DyErSe2Br2 (space group No. 25) by r2SCAN+rVV10 -> effective mass of electrons in the layer plane 0.91 mₑ, m_e* (DOS) 1.3 mₑ, effective density of states in the conduction band at room temperature 3.9e+19 cm⁻³, CB1–CB2 separation 0.06 eV, effective mass of a hole (m*_h) 0.77 mₑ, in-plane m_h* 0.51 mₑ